DFT results

r2SCAN run on Cd₄LaY (F4̄3m) finished: electronic density of states near the Fermi level (within about 0.2 eV) = 0.754 states/eV per atom
LDA run on V2Se3Te (R3m) finished: electronic density of states near the Fermi level (within about 0.2 eV) = 0.486 states/eV per atom, DOS spin polarization near EF = -52.06 %, maximum local spin moment = 0.930 Bohr magnetons
HSE06 run on MgCu₄Zn (F4̄3m) finished: electronic density of states near the Fermi level (within about 0.2 eV) = 0.319 states/eV per atom
WC run on Au₂CuSn₄ (C2/m), pressure: 2 GPa finished: electronic density of states near the Fermi level (within about 0.2 eV) = 0.326 states/eV per atom
MGGAC run on Pt3PdNi4 (Pmm2) finished: electronic density of states near the Fermi level (within about 0.2 eV) = 0.821 states/eV per atom, DOS spin polarization near EF = -55.24 %, maximum local spin moment = 0.964 Bohr magnetons
r2SCAN run on GeSiC (P3m1) finished: electronic density of states near the Fermi level (within about 0.2 eV) = 0.175 states/eV per atom, isotropically averaged Drude plasma energy = 4.028 eV, ωp (basal plane) = 4.282 eV, bare c-axis plasma frequency ωp,c = 3.464 eV, orientationally averaged ρλ figure of merit = 22.68 10⁻¹⁶ Ω m², ab-plane ρ × λ = 20.96 10⁻¹⁶ Ω m²
SOGGA run on CaLaSi2 (Pmc21) finished: electronic density of states near the Fermi level (within about 0.2 eV) = 0.707 states/eV per atom
LDA+SOC run on Sn₂Si₃C₄Ge (P3m1), -0.5% [112̄0] uniaxial strain finished: electronic density of states near the Fermi level (within about 0.2 eV) = 0.106 states/eV per atom
r2SCAN+rVV10 run on TaIr5 (C2/m) finished: electronic density of states near the Fermi level (within about 0.2 eV) = 0.802 states/eV per atom
r2SCAN-L run on Ru₅Al₃ (P6̄m2) finished: electronic density of states near the Fermi level (within about 0.2 eV) = 0.718 states/eV per atom
PBEsol run on half-Heusler DyAuPb finished: electronic density of states near the Fermi level (within about 0.2 eV) = 2.880 states/eV per atom, Fermi velocity averaged over the Fermi surface = 0.550 10⁵ m/s, DOS spin polarization near EF = -91.87 %, maximum local spin moment = 4.705 Bohr magnetons
r2SCAN+D3(BJ) run on Ag₃BiO₄ (P4̄3m) finished: electronic density of states near the Fermi level (within about 0.2 eV) = 0.433 states/eV per atom